V3Pd/GaN(000-1) Schottky contact; r2SCAN meta-GGA; specific interface energy γi 0.02 J m-2
EuSi2/β-Ga2O3(100) Schottky contact; r2SCAN meta-GGA; specific interface energy γi -3.87 J m-2
HfSi/CdZnTe2(001) Schottky contact; r2SCAN meta-GGA; specific interface energy γi 0.86 J m-2
Lu/In2AsP(001) Schottky contact; r2SCAN meta-GGA; specific interface energy γi -2.71 J m-2
Hf3Ge2 on CdSe(000-1); r2SCAN meta-GGA; specific interface energy γi 0.06 J m-2
TiSb2/β-Ga2O3(100) Schottky contact; r2SCAN meta-GGA; specific interface energy γi -0.43 J m-2
HfNi2Si2/SiGe(110) Schottky contact; r2SCAN meta-GGA; specific interface energy γi 1.33 J m-2
Zr5Si3 on Si(001), with segregated Pt; r2SCAN meta-GGA; specific interface energy γi 0.539 J m-2
YSi/InAs(001) Schottky contact; r2SCAN meta-GGA; specific interface energy γi -0.50 J m-2
Ni2Ge/InP(110) Schottky contact; r2SCAN meta-GGA; specific interface energy γi 0.90 J m-2
VNi2/O-terminated diamond(110) Schottky contact; r2SCAN meta-GGA; specific interface energy γi -3.71 J m-2
NiSi/InAlAs2(110) Schottky contact; r2SCAN meta-GGA; specific interface energy γi 1.11 J m-2
Ti2N/Si(110) Schottky contact; r2SCAN meta-GGA; specific interface energy γi 1.08 J m-2
CoSn2 on In2AsP(001); r2SCAN meta-GGA; specific interface energy γi 0.63 J m-2
Ru2B3/Ge(111) Schottky contact; r2SCAN meta-GGA; specific interface energy γi 1.15 J m-2
Fe3Si on 4H-SiC(000-1); r2SCAN meta-GGA; specific interface energy γi 2.27 J m-2
PdGe on 3C-SiC(001); r2SCAN meta-GGA; specific interface energy γi 1.34 J m-2
Pt3Si/Ge(001) Schottky contact; r2SCAN meta-GGA; specific interface energy γi 0.07 J m-2
Ta2Se/Si(110) Schottky contact; r2SCAN meta-GGA; specific interface energy γi 0.32 J m-2
Y5Si3 on InAlAs2(001); r2SCAN meta-GGA; specific interface energy γi -0.90 J m-2
HfSn on GaP(001); r2SCAN meta-GGA; specific interface energy γi 0.43 J m-2
VP/6H-SiC(000-1) Schottky contact; r2SCAN meta-GGA; specific interface energy γi 1.29 J m-2
Pd2As/Si(110) Schottky contact; r2SCAN meta-GGA; specific interface energy γi -0.20 J m-2
Sm/GaN(10-10) Schottky contact; r2SCAN meta-GGA; specific interface energy γi -1.79 J m-2